Simulation summary

* InBN2 (Cmm2): r2SCAN+rVV10 cell volume 110.7 Å³, number of formula units Z 2
* SnCoGe (F-43m): revTPSS unit-cell volume (12 atoms) 198.2 Å³
* HgGa2S2Se2 (P1): SevenNet-l3i5 (machine-learned potential) cell volume V (7 atoms) 178.1 Å³
* D022 NbAl3 (I4/mmm): OFR2 volume of the conventional unit cell 124.7 Å³, number of atoms in the cell 8, volume per atom 15.59 Å³
* Ti2PtAl3 (Cmmm): MACE-MPA-0 (machine-learned potential) conventional cell volume (12 atoms) 184.3 Å³, volume per atom 15.36 Å³
* MgMn2O4 (R3m): PBEsol (remark: not the ground state) unit cell volume (hexagonal axes, 42 atoms) 421.2 Å³
* Ga3Al3P2Sb4 (P3m1): r²SCAN unit-cell volume 314.8 Å³, number of atoms in the cell 12, volume per atom 26.24 Å³
* Sc7C5 (C2/m): r²SCAN conventional cell volume (Z = 2) 340.6 Å³, volume per atom 14.19 Å³
* K3B6O10Cl (R3m): AM05 unit cell volume (hexagonal axes, Z = 3) 797.4 Å³
* ordered MgTe0.25Se0.75 (I-42m): r2SCAN+rVV10 cell volume (16 atoms) 443.7 Å³
* Cs2Te3 (Pnma): HSEsol volume of the unit cell 865.2 Å³, number of atoms in the cell 20
* Na2LiAg3Bi2 (P6/mmm): r2SCAN+rVV10 conventional cell volume (Z = 2) 525.1 Å³